DFT results

| compound | space group | theory | magnetisation [T] | spin polarisation at Fermi level [%] |
|---|---|---|---|---|
| ScZr2Si2 | P4/mbm | r²SCAN | 0.10 | 13 |